Calculations on SiP2O7 (space group P63/m) with r2SCAN meta-GGA yield a high-frequency relative permittivity used in polaron modelling of 2.51, a static dielectric constant ε0 in the Fröhlich polaron model of 5.8 and a mean LO-phonon energy ELO of 110 meV.